Calculated properties

* ordered Ge0.5Si3.5C (R3m, rhombohedral): DFT-PBEsol ΔE_f 0.32 eV per atom
* GaPtPdMn (I-4m2, tetragonal): DFT-r2SCAN ΔE_f -0.65 eV per atom
* NaTl4In3Br8 (R-3m): r2SCAN+rVV10 ΔE_f -0.92 eV per atom
* Co2Ru2MoNb (P-3m1, trigonal), superlattice with a 2 + 2 repeat: MACE-MPA-0 (machine-learned potential) ΔE_f -0.10 eV per atom